DFT results

When Al1 As4 Ga1 In2 (space group P3m1) is calculated with GFN1-xTB (tight binding), the unit cell volume is 197.7 Å³, the number of formula units Z is 1 and the volume per atom is 24.72 Å³.

When C18H14O2Se2 (space group P-1) is calculated with r²SCAN+D3(BJ), the unit cell volume is 382.1 Å³ and the number of formula units Z is 1.

We ran PBE+D3(BJ) on C1 Hf2 S2 (space group I4/mmm) and found that its unit cell volume (10 atoms) is 197.0 Å³.

When Bi2 Co1 Mn1 O6 (space group C2/c) is calculated with r²SCAN+U, the unit cell volume (40 atoms) is 476.8 Å³ and the volume per atom is 11.92 Å³.

We ran GGA-PBE on Al2Ga2P3As (space group Pm) and found that its unit cell volume is 174.0 Å³, its number of formula units Z is 1 and its volume per atom is 21.75 Å³.

We ran GGA-PBEsol on C11b Cr2Al and found that its unit cell volume is 73.71 Å³ and its number of atoms in the cell is 6.

We ran vdW-DF3-opt2 on Bi1 K2 S4 Y1 (space group P2/m) and found that its unit cell volume (8 atoms) is 209.1 Å³.

When Ba1 Ge1 O5 Si1 (space group P2_12_12_1) is calculated with HSE, the unit cell volume is 513.6 Å³ and the number of formula units Z is 4.

We ran r²SCAN on B1 N1 (space group P6_3/mmc) and found that its unit cell volume is 37.28 Å³ and its number of formula units Z is 2.

We ran r²SCAN+rVV10 on Cs2BrCl (space group R-3m) and found that its unit cell volume (hexagonal axes, 12 atoms) is 530.2 Å³.

When Ag4TiS4 (space group I-42m) is calculated with PET-MAD-S 1.6 (machine-learned potential), the unit cell volume is 397.2 Å³ and the number of formula units Z is 2.

We ran GGA-PBEsol on TiHfMoC3 (space group Imm2) and found that its unit cell volume is 128.1 Å³, its number of atoms in the cell is 12 and its volume per atom is 10.68 Å³.

We ran r²SCAN on B4 La2 Rh5 (space group Fmmm) and found that its unit cell volume is 627.4 Å³ and its number of formula units Z is 4.

When Ga1 Y1 (space group Cmcm) is calculated with HSE, the unit cell volume is 192.8 Å³ and the number of atoms in the cell is 8.

We ran PBEsol+D3(BJ) on La1 Rb1 S1 Se1 (space group R3m) and found that its unit cell volume (hexagonal axes) is 361.3 Å³ and its number of formula units Z is 3.

When CaLaSi2H2 (space group Amm2) is calculated with r²SCAN, the unit cell volume (12 atoms) is 208.3 Å³.